First-principles data

When PuNi3-type GdFe3 is calculated with DFT (r2SCAN), the cell volume V (hexagonal axes) is 574.6 Å³, the number of atoms in the cell is 36 and the volume per atom is 15.96 Å³.

When M-Nb2O5 in I4/mmm, tetragonal is calculated with DFT (r2SCAN), the cell volume V (112 atoms) is 1591 Å³.

We ran r²SCAN+rVV10 on BaCd3O4 in Cmmm, orthorhombic and found that its cell volume V (Z = 2) is 279.6 Å³.

We ran r²SCAN+rVV10 on C24H16Cl2CuN2O4 in P-1, triclinic and found that its cell volume V (Z = 1) is 517.4 Å³.

When ZnGa2S4 in Fd-3m, cubic is calculated with PBE+D3(BJ), the cell volume V is 1035 Å³, the number of formula units Z is 8 and the volume per atom is 18.49 Å³.

When TaNbBi2O10 in Pm is calculated with DFT (PBEsol), the cell volume V is 210.7 Å³ and the number of formula units Z is 1.

We ran r²SCAN-L on Ru4CoAl5 in P4/mmm, tetragonal and found that its cell volume V is 130.2 Å³ and its number of formula units Z is 1.

We ran r²SCAN+rVV10 on Ba4AsTe2Cl in P2/m, monoclinic and found that its cell volume V is 315.5 Å³, its number of atoms in the cell is 8 and its volume per atom is 39.44 Å³.

We ran r²SCAN+U on RaNi2F6 in P-31m, trigonal and found that its cell volume V is 142.3 Å³ and its number of atoms in the cell is 9.

We ran MACE-MPA-0 (machine-learned potential) on MnCoAs in P-62m and found that its cell volume V is 118.6 Å³ and its number of formula units Z is 3.

When LiIr2Sn in Fm-3m, cubic is calculated with DFT (PBEsol), the cell volume V is 231.1 Å³ and the number of formula units Z is 4.

When LiOsPb2O6 in Fm-3m, cubic is calculated with DFT (PBE), the cell volume V (40 atoms) is 508.9 Å³ and the volume per atom is 12.72 Å³.

We ran PET-OMat-S (machine-learned potential) on TiTaO4 in Pmn2_1, orthorhombic and found that its cell volume V is 137.8 Å³, its number of formula units Z is 2 and its volume per atom is 11.48 Å³.

We ran DFT (r2SCAN) on SrRh2Se6 in P-31m and found that its cell volume V (Z = 1) is 212.3 Å³ and its volume per atom is 23.58 Å³.

When MoSeI in F-43m, cubic is calculated with DFT (r2SCAN), the cell volume V is 1197 Å³ and the number of atoms in the cell is 48.

When Hf3CBi in Cmcm is calculated with DFT (r2SCAN), the cell volume V is 376.2 Å³ and the number of atoms in the cell is 20.

When CuHg2GaTeS3 in Cm, monoclinic is calculated with SevenNet-0 (machine-learned potential), the cell volume V (Z = 2) is 401.6 Å³.

We ran hybrid DFT (HSE06) on BaAuCd3 in I4mm, tetragonal and found that its cell volume V is 276.7 Å³, its number of formula units Z is 2 and its volume per atom is 27.67 Å³.

We ran DFT (PBE) on Mn2AlP in P2_1, monoclinic and found that its cell volume V is 95.20 Å³, its number of atoms in the cell is 8 and its volume per atom is 11.90 Å³.

When CaF2 in Fm-3m, cubic is calculated with PET-MAD-S 1.6 (machine-learned potential), the cell volume V is 162.0 Å³ and the number of formula units Z is 4.

We ran MS0 on Cu9Zn2Ge in P4/mmm and found that its cell volume V (Z = 1) is 142.1 Å³.

When HfAsTe in Immm, orthorhombic is calculated with r²SCAN+rVV10, the cell volume V (Z = 4) is 266.4 Å³.

When Ba3Pb2SnS6 in C2, monoclinic is calculated with hybrid DFT (HSE06), the cell volume V (24 atoms) is 720.8 Å³.

We ran DFT (r2SCAN) on ScAu2Al in Fm-3m and found that its cell volume V (16 atoms) is 281.0 Å³.